{"formula": "ordered AlAs0.6Sb0.4", "sg": "Imm2", "xc": "r²SCAN", "hole effective mass (harmonic mean over directions) [m0]": 0.314}
{"formula": "RhScAl2S6", "sg": "R-3", "xc": "r²SCAN", "hole effective mass (harmonic mean over directions) [m0]": 1.714, "largest normal-mode wavenumber at the simulation cell's Brillouin-zone center [1/cm]": 388.9, "mixing energy relative to RhAl3S6 and RhSc3S6 in the R-3 structure [meV per atom]": 25.42}